formula, space group, functional, result
orthorhombic Cu2BaSi2O7, Pnma, r2SCAN, electron effective mass along c 3.8 m0; electron effective mass along the a axis 21 m0
monoclinic Ta2CrO5N, P2_1, r2SCAN+U, me* along b 0.78 m0; electron effective mass along the a axis 0.78 m0; electron effective mass along c 1.1 m0
triclinic ZnS2O6·6H2O, P-1, r2SCAN+rVV10, electron mass in a direction 4° away from the perpendicular to the b–c plane 0.70 m0; electron effective mass at 14° from the normal to the ac plane 0.74 m0; effective electron mass at 10° to the c direction 2.5 m0
Ca2MgBiSb, Cmc21, r2SCAN+rVV10, electron effective mass along the a axis 0.14 m0; electron effective mass along c 0.79 m0; me* along b 0.92 m0
tetragonal NiSi3P4, I-42m, r2SCAN, electron mass m* in the basal (ab) plane 0.36 m0; electron effective mass along c 2.2 m0